Computed values

TaMo (Cmmm, #65) by DFT-PBEsol → unit cell volume (4 atoms) 65.41 Å³
Ti2TaW2Mo4 (C2/m, #12) by DFT-PBEsol → unit cell volume (18 atoms) 281.4 Å³, volume per atom 15.63 Å³
RhCu7 (Fm-3m, #225) by DFT (LDA) → unit cell volume 363.6 Å³, number of formula units Z 4
TiAs2O6Cl2 (P-3, #147) by DFT (LDA) → unit cell volume 207.2 Å³, number of formula units Z 1
Mg2Pb2ZnSe5 (Imm2, #44) by DFT-r2SCAN → unit cell volume 604.6 Å³, number of formula units Z 2, volume per atom 30.23 Å³
CdZrO3 (Pnma, #62) by DFT-HSE06 → unit cell volume (Z = 4) 252.7 Å³
1T-SnSe2 by DFT (LDA) → unit cell volume (Z = 1) 73.92 Å³
Mg3Pb4S3Se4 (R3m, #160) by DFT-r2SCAN → unit cell volume (hexagonal axes, Z = 3) 1018 Å³
GaAl3P3As (P3m1, #156) by DFT-r2SCAN → unit cell volume 168.1 Å³, number of formula units Z 1
Zr2TiCo2Si3 (Cmc2_1, #36) by DFT-HSE06 → unit cell volume (32 atoms) 467.8 Å³
YAl2N3 (Immm) by rev-vdW-DF2 → unit cell volume (Z = 2) 129.5 Å³
Ta2CoNiSi4 (Pm) by SevenNet-l3i5 (machine-learned potential) → unit cell volume 107.5 Å³, number of atoms in the cell 8